When CdMnTe2 in P3m1 is calculated with PBEsol (remark: not the ground state), the net moment is 5.0 μB/formula unit. When germanium disulfide-II is calculated with r2SCAN+rVV10, the total magnetization per formula unit is 0.00 μ_B. When MoMn in R-3m is calculated with PW91 (remark: not the ground state), the magnetic moment is 1.54 μB/formula unit. We ran r2SCAN on GdRhIn in P-62m and found that its net magnetic moment is 0.00 μB per formula unit. When Al3Si2 in P4132 is calculated with r2SCAN, the net moment per formula unit is 0.00 μB. When Sc3Rh2Ga9 in Immm is calculated with r2SCAN, the total magnetic moment is 0.00 μB/formula unit. We ran PBEsol on CoNiZnO4 in Imma (remark: another spin order may be lower) and found that its total spin moment is 1.00 μB per formula unit. We ran r2SCAN on GeWO5 in P4/n and found that its M_tot is 0.00 μB per formula unit. When Tl2CeP2S7 in P21/c is calculated with rVV10, the total magnetic moment is 1.00 μB/formula unit. When Mn2AgO4 in Fd-3m is calculated with PBE+U (remark: another spin order may be lower), the total magnetic moment is 7.0 μB per formula unit. We ran r2SCAN on Sm3SnN in Pm-3m (remark: 4f moments left out) and found that its total spin moment per formula unit is 0.00 μB. When NaNb3Se6 in P-62m is calculated with r2SCAN+rVV10, the magnetic moment per formula unit is 0.00 μB. We ran AM05 on L12 Fe3Ga in Pm-3m and found that its total magnetic moment per formula unit is 6.96 μB. When Sb2O2(CO3) in Pc is calculated with r2SCAN, the total spin moment per formula unit is 0.00 μB. We ran r2SCAN on Co4Fe in R-3m and found that its magnetic moment per formula unit is 10.02 μB. We ran r2SCAN+U+rVV10 on CrRuBr6 in P-62m and found that its total magnetic moment is 0.00 μB per formula unit.